Computed values

According to r2SCAN+rVV10, KLi2VS4 (space group Ama2) has a ΔEf of -1.3 eV atom⁻¹.

According to rVV10, VSnPtSe6 (space group Cm) (spins ferromagnetic) has a ΔEf of -0.4 eV atom⁻¹.

According to r2SCAN+U, RaNi2F6 (space group P-31m) has a ΔEf of -2.9 eV atom⁻¹.

According to DFT (r2SCAN), Tb2Ni2In (space group P4/mbm) has a ΔEf of -0.5 eV atom⁻¹.